Computed values

Calculations on the (110) surface of tetragonal MgPd₅Ag₄ in P4/mmm, #123 (6.7-Å-thick slab) with vdW-DF-C09 (remark: doubtful: it includes the strain energy of another functional's geometry) yield a surface energy per unit area of 1.64 J m⁻².